{"formula": "Ga₄Cu₃RhCa₂", "sg": "P-4m2", "xc": "r²SCAN", "number of 4d electrons per rhodium atom in filled states": 8.5, "occupied Rh 4d band center relative to the Fermi level [eV]": -2.55, "number of 3d electrons per copper atom in filled states": 9.7, "occupied Cu 3d band center relative to the Fermi level [eV]": -3.40, "number of 4s electrons per gallium atom in filled states": 1.3, "occupied Ga 4s band center relative to the Fermi level [eV]": -6.46}
{"formula": "In₃AuY", "sg": "I4mm", "xc": "r²SCAN", "calculated Eg (with SOC) [eV]": 0.00}
{"formula": "Al₂Mo₅C₂N", "sg": "R-3m", "case": "at 10 GPa", "xc": "r²SCAN", "mean atomic volume [Å^3/atom]": 12.1}
{"formula": "V₅S₆", "sg": "P-31c", "xc": "HSE06", "calculated energy band gap [eV]": 0.44}
{"formula": "Ca5Rh", "sg": "Pnma", "xc": "r²SCAN", "EFG Vzz (Rh) [×10²¹ V/m²]": 2.83, "Rh-site field-gradient asymmetry parameter": 0.59}
{"formula": "CuK₄CsO₂S", "sg": "P4/mmm", "xc": "r²SCAN", "remark": "without LO-TO splitting", "highest optical phonon frequency at Γ [1/cm]": 639}
{"formula": "schreibersite (NiFe₂P)", "xc": "r²SCAN", "largest local moment [Bohr magnetons]": 2.71, "magnetisation μ0M [T]": 1.26, "spin polarization ratio at the Fermi energy (absolute value) [%]": 48, "lowest energy among non-FM spin configurations, referenced to FM [meV per magnetic atom]": 31}
{"formula": "BaCa₆O₁₇P₄", "sg": "R-3m", "xc": "r²SCAN", "main Raman peak position [1/cm]": 978, "percent area of the most intense Raman band": 26, "absolute Raman efficiency of the dominant peak [×10⁻⁹ per cm per sr]": 31, "combined scattering efficiency of all Raman-active modes [×10⁻⁹ per cm per sr]": 120, "mean ε∞": 2.90}